{"compound": "Eu2FeVO6", "space_group": "P2_1/c", "method": "DFT-HSE06", "theoretical gap of one spin [eV]": 4.18}
{"compound": "Mn2BrCl3", "space_group": "C2/m", "method": "r2SCAN+U+rVV10", "exfoliation energy [meV/Å²]": 11.7, "exfoliation energy [meV/atom]": 47, "layer ionisation energy [eV]": 7.01, "layer electron affinity [eV]": 3.36}
{"compound": "dissakisite-(La) (CaLaMgAl2Si3O12(OH))", "system": "calculated at 600 K", "method": "DFT-r2SCAN", "lattice thermal conductivity (a) [W/(m K)]": 2.1, "lattice thermal conductivity (b) [W/(m K)]": 2.7, "lattice thermal conductivity (c) [W/(m K)]": 2.0}
{"compound": "SbF3", "space_group": "Imm2", "method": "r2SCAN+rVV10", "energy above hull [meV/atom]": 7, "cohesive energy [eV/atom]": 3.87, "density [g/cm³]": 4.84, "formation energy with spin-orbit coupling [eV/atom]": -2.491, "experiment": "SbF3 (Ama2): cohesive energy = 352 kcal/mol (298 K), formation enthalpy = -216.6 kcal/mol, or -2.348 eV/atom (298 K); SbF3 (orthorhombic, Ama2): density = 4.38 g/cm³ (298 K)"}
{"compound": "ordered Hg0.25Cd0.75S", "space_group": "P-43m", "system": "electron transport", "method": "r2SCAN+SOC", "Seebeck coefficient at 600 K (doping 1e+18 per cm³) [μV/K]": -324, "Seebeck coefficient at 600 K (doping 1e+19 per cm³) [μV/K]": -148, "Seebeck coefficient at 600 K (doping 1e+20 per cm³) [μV/K]": -48}
{"compound": "Ta2AgZn", "space_group": "Cmm2", "method": "DFT-r2SCAN", "theoretical band gap [eV]": 0.00}
{"compound": "Bi2CuPtO6", "space_group": "P21/c", "method": "DFT-r2SCAN", "volume [Å³ per atom]": 13.1}
{"compound": "BiSb3Te3S3", "space_group": "Cm", "method": "r2SCAN+rVV10 shifted to the HSE06 gap", "theoretical onset above band gap [eV]": 0.53, "onset of direct absorption at 10 per μm [eV]": 1.50, "direct absorption at 589 nm [per μm]": 51, "efficiency of an ideal solar cell 0.5 μm thick by direct absorption [%]": 12.6}